When the (111) surface of FeN (F-43m) (ending in N over Fe, from the bulk band edges) is calculated with r2SCAN meta-GGA, the surface electron affinity is 5.97 eV.
We ran r²SCAN+SOC on the (11-20) surface of In3Al2N4As (R3m) (3.5 Å film) and found that its surface electron affinity is 3.82 eV.
We ran r2SCAN meta-GGA on a (102)-oriented surface of tetragonal Cu4CdZnSn2S8 (P-42m, No. 111) (outermost layer S, subsurface Cu2ZnSnS2, from the bulk band edges) and found that its surface electron affinity is 5.18 eV.
When a (100)-oriented surface of monoclinic Mg2Si2AsP3 (C2, No. 5) (outermost layer a half-occupied layer of P, subsurface MgSi, from the bulk band edges) is calculated with HSE06 hybrid DFT, the surface electron affinity is 4.15 eV.
We ran r2SCAN meta-GGA on a (110)-oriented surface of orthorhombic Sr2SnO4 (Cmce, No. 64) (film 10.4 angstroms in thickness) and found that its surface electron affinity is 2.56 eV.
We ran r2SCAN meta-GGA on a (001)-oriented surface of orthorhombic BaZn2O3 (Immm, No. 71) (outermost layer BaO, subsurface Zn, from the bulk band edges) and found that its surface electron affinity is 0.85 eV.
When a (11-20)-oriented surface of trigonal RbNiInCl6 (P312, No. 149) (film 6.3 angstroms in thickness) is calculated with HSE06 hybrid DFT, the surface electron affinity is 4.03 eV.
Measurements on the (111) surface of C (Fd-3m) find a surface electron affinity of 0.38 eV (diamond, (111) face). We ran r2SCAN meta-GGA on the (111) surface of C (Fd-3m) (ending in C over C, from the bulk band edges) and found that its surface electron affinity is 2.77 eV.
When a two-dimensional (2D) nanosheet of rhombohedral Po2Bi2S (R-3m, No. 166) (2-layer stack) is calculated with rev-vdW-DF2, the surface electron affinity is 4.64 eV.
We ran r2SCAN meta-GGA on the (101) surface of Ba2Mn2OSe2F2 (I4/mmm) (ending in half a plane of Se over Mn, from the bulk band edges) and found that its surface electron affinity is 3.26 eV.
We ran HSE06 hybrid DFT on a (01-1)-oriented surface of triclinic BiMgO(AsO4) (P-1, No. 2) (outermost layer O, subsurface O, from the bulk band edges) and found that its surface electron affinity is 3.85 eV.
We ran r²SCAN+rVV10 on a (010)-oriented surface of orthorhombic Sr3SiO (Pnma, No. 62) (outermost layer a half-occupied layer of Sr, subsurface SrSi, from the bulk band edges) and found that its surface electron affinity is 1.84 eV.
We ran HSE06 hybrid DFT on a (010)-oriented surface of triclinic Y2SiO4(CO3) (P-1, No. 2) (outermost layer O (out of OC), subsurface C (out of OC) and O, from the bulk band edges) and found that its surface electron affinity is 1.96 eV.
When a (11-20)-oriented surface of hexagonal YAlCO (P6_3mc, No. 186) (outermost layer YAlCO, subsurface YAlCO, from the bulk band edges) is calculated with HSE06 hybrid DFT, the surface electron affinity is 1.72 eV.
We ran r2SCAN meta-GGA on the (111) surface of CaCu3O4 (Pm-3n) (ending in Cu3O4 over Ca, from the bulk band edges) and found that its surface electron affinity is 5.27 eV.
We ran r2SCAN meta-GGA on a (0001)-oriented surface of trigonal BaCa2MgSi2O8 (P-3, No. 147) (outermost layer a half-occupied layer of BaO2, subsurface Si, from the bulk band edges) and found that its surface electron affinity is 0.11 eV.
We ran r²SCAN+rVV10 on a (0001)-oriented surface of rhombohedral SiP2Se6 (R3, No. 146) (outermost layer 3 Se, subsurface P, from the bulk band edges) and found that its surface electron affinity is 4.63 eV.
When a (110)-oriented surface of cubic TaNiGa (F-43m, No. 216) (outermost layer a half-occupied layer of TaNiGa, subsurface TaNiGa, from the bulk band edges) is calculated with r2SCAN meta-GGA, the surface electron affinity is 4.02 eV.
We ran HSE06 hybrid DFT on the (11-1) surface of CaMg(AsO4)F (C2/c) (ending in Ca over O, from the bulk band edges) and found that its surface electron affinity is 0.96 eV.
When a phosphorus-on-arsenic substitution (PAs) in a sheet of InAsS3 (site fraction 1/4) is calculated with vdW-DF3-opt2, the electron affinity is 5.16 eV.
When a (10-1)-oriented surface of monoclinic BaP2 (P2_1/c, No. 14) (outermost layer Ba, subsurface P, from the bulk band edges) is calculated with r²SCAN+rVV10, the surface electron affinity is 3.17 eV.